formula	space group	functional	result
PdSbS	Pca2_1	r2SCAN meta-GGA	mean atoms-in-molecules (AIM) basin volume for Pd 17.9 Å3; mean atoms-in-molecules (AIM) basin volume for Sb 21.9 Å3; mean atoms-in-molecules (AIM) basin volume for S 21.1 Å3
CoCuGa2	P4/mmm	r2SCAN meta-GGA	mean atoms-in-molecules (AIM) basin volume for Co 12.2 Å3; mean atoms-in-molecules (AIM) basin volume for Cu 12.5 Å3; mean atoms-in-molecules (AIM) basin volume for Ga 12.6 Å3
C18H20Cu2I2N2O4S2	P-1	r²SCAN+rVV10	mean atoms-in-molecules (AIM) basin volume for N 10.8 Å3; mean atoms-in-molecules (AIM) basin volume for H 6.2 Å3; mean atoms-in-molecules (AIM) basin volume for Cu 15.2 Å3; mean atoms-in-molecules (AIM) basin volume for C 8.5 Å3; mean atoms-in-molecules (AIM) basin volume for O 18.1 Å3; mean atoms-in-molecules (AIM) basin volume for S 21.3 Å3
In2VO5	Cmcm	r²SCAN+U	mean atoms-in-molecules (AIM) basin volume for In 12.8 Å3; mean atoms-in-molecules (AIM) basin volume for V 7.2 Å3; mean atoms-in-molecules (AIM) basin volume for O 14.5 Å3
Rh2SnBi	P2_1/c	r2SCAN meta-GGA	mean atoms-in-molecules (AIM) basin volume for Rh 18.9 Å3; mean atoms-in-molecules (AIM) basin volume for Sn 18.5 Å3; mean atoms-in-molecules (AIM) basin volume for Bi 21.9 Å3
TaCu2Zn	P4/mmm	r2SCAN meta-GGA	mean atoms-in-molecules (AIM) basin volume for Ta 15.2 Å3; mean atoms-in-molecules (AIM) basin volume for Cu 13.4 Å3; mean atoms-in-molecules (AIM) basin volume for Zn 12.3 Å3
La6Sb3Se2S	C2/m	r²SCAN+rVV10	mean atoms-in-molecules (AIM) basin volume for La 23.9 Å3; mean atoms-in-molecules (AIM) basin volume for Sb 42.4 Å3; mean atoms-in-molecules (AIM) basin volume for Se 34.3 Å3; mean atoms-in-molecules (AIM) basin volume for S 31.0 Å3
MgZn3(CO3)4	R-3	r2SCAN meta-GGA	mean atoms-in-molecules (AIM) basin volume for Mg 4.7 Å3; mean atoms-in-molecules (AIM) basin volume for Zn 8.7 Å3; mean atoms-in-molecules (AIM) basin volume for C 2.8 Å3; mean atoms-in-molecules (AIM) basin volume for O 12.0 Å3
GaAl5	Cmmm	r2SCAN meta-GGA	mean atoms-in-molecules (AIM) basin volume for Ga 20.0 Å3; mean atoms-in-molecules (AIM) basin volume for Al 15.2 Å3
LiAcPt2Ge2	P-3m1	r2SCAN meta-GGA	mean atoms-in-molecules (AIM) basin volume for Li 3.3 Å3; mean atoms-in-molecules (AIM) basin volume for Ac 25.1 Å3; mean atoms-in-molecules (AIM) basin volume for Pt 26.7 Å3; mean atoms-in-molecules (AIM) basin volume for Ge 18.4 Å3
Y5GaBi2	Pnma	r²SCAN+rVV10	mean atoms-in-molecules (AIM) basin volume for Y 20.3 Å3; mean atoms-in-molecules (AIM) basin volume for Ga 37.6 Å3; mean atoms-in-molecules (AIM) basin volume for Bi 43.4 Å3
Na3Ho3HfS8	R-3m	r2SCAN meta-GGA	mean atoms-in-molecules (AIM) basin volume for Na 9.3 Å3; mean atoms-in-molecules (AIM) basin volume for Ho 15.1 Å3; mean atoms-in-molecules (AIM) basin volume for Hf 12.3 Å3; mean atoms-in-molecules (AIM) basin volume for S 32.7 Å3
MnRu2	C2/m	r2SCAN meta-GGA	mean atoms-in-molecules (AIM) basin volume for Mn 10.6 Å3; mean atoms-in-molecules (AIM) basin volume for Ru 14.9 Å3
Ag5InSn	C2/c	r2SCAN meta-GGA	mean atoms-in-molecules (AIM) basin volume for Ag 18.6 Å3; mean atoms-in-molecules (AIM) basin volume for In 19.3 Å3; mean atoms-in-molecules (AIM) basin volume for Sn 22.2 Å3
Ag3AsO4	P-43n	r2SCAN meta-GGA	mean atoms-in-molecules (AIM) basin volume for Ag 18.8 Å3; mean atoms-in-molecules (AIM) basin volume for As 7.7 Å3; mean atoms-in-molecules (AIM) basin volume for O 12.9 Å3
CoAuSb6	C2/m	r²SCAN+rVV10	mean atoms-in-molecules (AIM) basin volume for Co 13.9 Å3; mean atoms-in-molecules (AIM) basin volume for Au 24.3 Å3; mean atoms-in-molecules (AIM) basin volume for Sb 27.7 Å3
KCmCl4	P-1	r²SCAN+rVV10	mean atoms-in-molecules (AIM) basin volume for K 20.9 Å3; Bader basin volume averaged over Cm sites 19.0 Å3; mean atoms-in-molecules (AIM) basin volume for Cl 31.8 Å3
La2ZnTiO6	R-3	r2SCAN meta-GGA	mean atoms-in-molecules (AIM) basin volume for La 17.7 Å3; mean atoms-in-molecules (AIM) basin volume for Zn 8.2 Å3; mean atoms-in-molecules (AIM) basin volume for Ti 6.6 Å3; mean atoms-in-molecules (AIM) basin volume for O 12.1 Å3
CuMnP2S6	C2	r²SCAN+rVV10	mean atoms-in-molecules (AIM) basin volume for Cu 11.6 Å3; mean atoms-in-molecules (AIM) basin volume for Mn 11.2 Å3; mean atoms-in-molecules (AIM) basin volume for P 10.6 Å3; mean atoms-in-molecules (AIM) basin volume for S 25.5 Å3
La3Si6N11	P4bm	r2SCAN meta-GGA	mean atoms-in-molecules (AIM) basin volume for La 18.7 Å3; mean atoms-in-molecules (AIM) basin volume for Si 3.2 Å3; mean atoms-in-molecules (AIM) basin volume for N 16.1 Å3
UAuSb2	P4/nmm	r2SCAN meta-GGA	mean atoms-in-molecules (AIM) basin volume for U 22.3 Å3; mean atoms-in-molecules (AIM) basin volume for Au 21.9 Å3; mean atoms-in-molecules (AIM) basin volume for Sb 27.4 Å3
Tl2GeIBrCl2	I4mm	r²SCAN+rVV10	mean atoms-in-molecules (AIM) basin volume for Tl 32.5 Å3; mean atoms-in-molecules (AIM) basin volume for Ge 15.6 Å3; mean atoms-in-molecules (AIM) basin volume for I 49.0 Å3; mean atoms-in-molecules (AIM) basin volume for Br 40.2 Å3; mean atoms-in-molecules (AIM) basin volume for Cl 26.9 Å3
V4C2SbAs	P-6m2	r2SCAN meta-GGA	mean atoms-in-molecules (AIM) basin volume for V 9.1 Å3; mean atoms-in-molecules (AIM) basin volume for C 11.6 Å3; mean atoms-in-molecules (AIM) basin volume for Sb 23.3 Å3; mean atoms-in-molecules (AIM) basin volume for As 18.7 Å3
ZrCoSi	Pnma	r2SCAN meta-GGA	mean atoms-in-molecules (AIM) basin volume for Zr 13.5 Å3; mean atoms-in-molecules (AIM) basin volume for Co 14.1 Å3; mean atoms-in-molecules (AIM) basin volume for Si 16.8 Å3
Sc3IrPd2Sn3	P-62m	r2SCAN meta-GGA	mean atoms-in-molecules (AIM) basin volume for Sc 11.5 Å3; mean atoms-in-molecules (AIM) basin volume for Ir 23.1 Å3; mean atoms-in-molecules (AIM) basin volume for Pd 24.9 Å3; mean atoms-in-molecules (AIM) basin volume for Sn 22.2 Å3
Pt14AuIn	Amm2	r2SCAN meta-GGA	mean atoms-in-molecules (AIM) basin volume for Pt 15.9 Å3; mean atoms-in-molecules (AIM) basin volume for Au 16.0 Å3; mean atoms-in-molecules (AIM) basin volume for In 12.5 Å3
CaLa2Bi2	P4/mbm	r²SCAN+rVV10	mean atoms-in-molecules (AIM) basin volume for Ca 17.9 Å3; mean atoms-in-molecules (AIM) basin volume for La 27.8 Å3; mean atoms-in-molecules (AIM) basin volume for Bi 44.5 Å3
Ca6Pt2Ag	Immm	r2SCAN meta-GGA	mean atoms-in-molecules (AIM) basin volume for Ca 19.1 Å3; mean atoms-in-molecules (AIM) basin volume for Pt 45.1 Å3; mean atoms-in-molecules (AIM) basin volume for Ag 52.0 Å3
C12H9BBr6MoN4O2	P-1	r²SCAN+rVV10	mean atoms-in-molecules (AIM) basin volume for Br 35.6 Å3
RhCu6Au	P4/mmm	r2SCAN meta-GGA	mean atoms-in-molecules (AIM) basin volume for Rh 15.7 Å3; mean atoms-in-molecules (AIM) basin volume for Cu 11.2 Å3; mean atoms-in-molecules (AIM) basin volume for Au 17.9 Å3
La6Sb3AsS2	C2/m	r²SCAN+rVV10	mean atoms-in-molecules (AIM) basin volume for La 23.7 Å3; mean atoms-in-molecules (AIM) basin volume for Sb 42.2 Å3; mean atoms-in-molecules (AIM) basin volume for As 35.7 Å3; mean atoms-in-molecules (AIM) basin volume for S 31.2 Å3
Ca3Au2Sn3	Cmcm	r2SCAN meta-GGA	mean atoms-in-molecules (AIM) basin volume for Ca 15.0 Å3; mean atoms-in-molecules (AIM) basin volume for Au 31.2 Å3; mean atoms-in-molecules (AIM) basin volume for Sn 32.3 Å3